Calculations on Na2La2Ti3O10 (space group I4/mmm) with DFT (r2SCAN) yield a B0 of 146 GPa.
With DFT-PBEsol, we obtain for LiBiSb2 (space group P4/mmm) a cell volume per atom of 26.0 Å^3/atom.
With DFT-PBEsol, we obtain for AlBPSb (space group P3m1) a lowest zone-center optical phonon frequency (negative if imaginary) of 83.09 1/cm.
With DFT-PBE, we obtain for Cu4Mn3O8 (space group R-3m) a crystallographic density Dx of 5.48 g/cm3, a ΔE vs. competing phases of 42 meV/atom and an E_coh per atom of 4.52 eV/atom.
As measured, TiOF (rutile, P42/mnm) has a density of 4.22 g/cm³ (X-ray density, X-ray cell). With DFT (r2SCAN), we obtain for TiOF (titanium(III) oxyfluoride) (space group I41md) a crystallographic density Dx of 3.65 g/cm3, a ΔE vs. competing phases of 134 meV/atom, an E_coh per atom of 6.05 eV/atom and a DOS at EF of 0.17 per eV per atom.
With r2SCAN, of the electrons alone, at long wavelengths, we obtain for Cs2LuF5 (space group I-4m2) a refractive index n of 1.456 and a birefringence magnitude of 0.004.
Calculations on ordered InGa0.5Al0.5O3 (space group P-6m2) with DFT (r2SCAN) yield a crystallographic density Dx of 6.27 g/cm3, a ΔE vs. competing phases of 19 meV/atom and an E_coh per atom of 5.08 eV/atom.
With G0W0@r2SCAN (with r2SCAN's spin-orbit coupling added), we obtain for hexagonal Ge2Sb2Te5 (space group P-3m1) a theoretical direct QP gap (G₀W₀+SOC) of 0.36 eV and a smallest vertical gap minus band gap by single-shot GW including spin-orbit effects of 0.00 eV.
With r2SCAN+U, we obtain for Fe3TiO6 (space group P-1) a crystallographic density Dx of 4.99 g/cm3 and a ΔE vs. competing phases of 24 meV/atom.
Calculations on PrPtBi (space group F-43m) with DFT (r2SCAN) yield a formation energy from the elements of -1.14 eV/atom.
With DFT-PBEsol, we obtain for CaC2-type lanthanum dicarbide a lowest zone-center optical phonon frequency (negative if imaginary) of 288.1 1/cm.
As measured, Bi (rhombohedral, R-3m) at ambient pressure has a highest zone-centre phonon of 90 cm⁻¹ (single crystal, 300 K, Raman scattering). Calculations on rhombohedral bismuth (space group R-3m) (at 2 GPa) with PET-OMAD-S (machine-learned potential) (remark: without LO-TO splitting) yield a highest Γ-point phonon frequency of 82 1/cm.